Simulation summary

According to DFT-PBEsol, zinc(II) selenide (R3m, rhombohedral) has a unit cell volume (hexagonal axes) of 402.5 Å³ and a number of atoms in the cell of 18.

At the r²SCAN+rVV10 level, U2O3Cl4 (C2/m, monoclinic) shows a volume of the unit cell (Z = 2) of 408.2 Å³.

At the MACE-MPA-0 (machine-learned potential) level, Li2TlAsI6 (R-3) shows a volume of the unit cell (hexagonal axes) of 1189 Å³ and a number of atoms in the cell of 30.

At the r²SCAN+U level, manganese(II) titanate-II shows a cell volume V (hexagonal axes, 30 atoms) of 323.1 Å³.

At the DFT-HSE06 level, V3C2 (R-3c, rhombohedral) shows a volume of the conventional unit cell (hexagonal axes, 30 atoms) of 297.6 Å³.

According to DFT-r2SCAN, LaC6 (P6/mmm, hexagonal) has a conventional cell volume of 78.75 Å³, a number of atoms in the cell of 7 and a volume per atom of 11.25 Å³.

According to r²SCAN+rVV10, ordered SnS0.5Se0.5 (R-3m, rhombohedral) has a volume of the conventional unit cell (hexagonal axes) of 305.5 Å³ and a number of atoms in the cell of 12.

According to PBE+U, Pr3AlC (Pm-3m, cubic) has a unit cell volume of 133.7 Å³ and a number of atoms in the cell of 5.

At the DFT-r2SCAN level, RuSi2O6 (P2_1/c, monoclinic) shows a unit cell volume of 889.9 Å³ and a number of atoms in the cell of 72.

According to PBE+D3, SnS2 (Fd-3m) has a unit cell volume (Z = 16) of 1150 Å³.

At the DFT-r2SCAN level, YIn3GaN5 (R3m) shows a volume of the unit cell (hexagonal axes, Z = 3) of 457.9 Å³.

At the DFT-PBEsol level, K6OTe2 (Fm-3m) shows a volume of the unit cell of 1185 Å³ and a number of formula units Z of 4.

At the MACE-MPA-0 (machine-learned potential) level, HfNb2N3 (P-3m1, trigonal) shows a cell volume of 67.26 Å³ and a number of atoms in the cell of 6.

According to DFT-r2SCAN, V4PdPt (P2/m, monoclinic) has a conventional cell volume (6 atoms) of 83.03 Å³ and a volume per atom of 13.84 Å³.

According to PBE+D3(BJ), ReSeTe (P-6m2, hexagonal) has a unit cell volume of 129.8 Å³ and a number of formula units Z of 2.

According to PBE+U, Ni6GeO8 (P6_3mc, hexagonal) has a cell volume of 480.3 Å³, a number of atoms in the cell of 30 and a volume per atom of 16.01 Å³.

According to DFT-r2SCAN, NbCoAs (Pnma, orthorhombic) has a unit-cell volume of 167.2 Å³ and a number of formula units Z of 4.

According to DFT-r2SCAN, In2Ga3PAs4 (R3m, rhombohedral) has a conventional cell volume (hexagonal axes) of 734.4 Å³, a number of formula units Z of 3 and a volume per atom of 24.48 Å³.

At the DFT-HSE06 level, NaZnAsO4 (I-4) shows a conventional cell volume (14 atoms) of 213.4 Å³.

At the DFT-r2SCAN level, Cs3Nd2HoO6 (C2/m, monoclinic) shows a volume of the conventional unit cell (24 atoms) of 470.2 Å³ and a volume per atom of 19.59 Å³.

According to HISS, Ti6WIr5 (Cmmm) has a cell volume (24 atoms) of 353.1 Å³.

According to r²SCAN+rVV10, PdAu2Bi4 (R-3m, rhombohedral) has a volume of the unit cell (hexagonal axes) of 538.9 Å³, a number of formula units Z of 3 and a volume per atom of 25.66 Å³.

According to HSEsol, Cu3Au-type ScPt3 has a unit cell volume (Z = 1) of 61.04 Å³.

According to DFT-PBEsol, ordered Si0.5Ge0.5 (R3m, rhombohedral) has a cell volume V (hexagonal axes) of 636.6 Å³ and a number of atoms in the cell of 30.

According to DFT-PBEsol, TiAl7 (Fm-3m, cubic) has a volume of the conventional unit cell (Z = 4) of 509.9 Å³.

According to DFT-r2SCAN, Y2Ga (Pmmn, orthorhombic) has a volume of the conventional unit cell (12 atoms) of 306.7 Å³ and a volume per atom of 25.56 Å³.

According to r²SCAN0, phenakite-type lithium tetrafluoroberyllate has a cell volume (hexagonal axes) of 1323 Å³ and a number of formula units Z of 18.

At the mBEEF level, PtCuGaMg (F-43m) shows a conventional cell volume of 228.0 Å³, a number of formula units Z of 4 and a volume per atom of 14.25 Å³.

According to r²SCAN+rVV10, Y4C2SeI2 (P-3m1) has a unit cell volume of 213.9 Å³ and a number of formula units Z of 1.

According to DFT-r2SCAN, Y3NbO7 (C2221) has a unit cell volume of 585.2 Å³, a number of formula units Z of 4 and a volume per atom of 13.30 Å³.

According to MACE-MPA-0 (machine-learned potential), GeHf5N8 (Pm, monoclinic) has a conventional cell volume (14 atoms) of 213.9 Å³.

At the DFT-r2SCAN level, KCa2Ni2Os4P6 (I4/mmm, tetragonal) shows a cell volume (Z = 2) of 510.0 Å³ and a volume per atom of 17.00 Å³.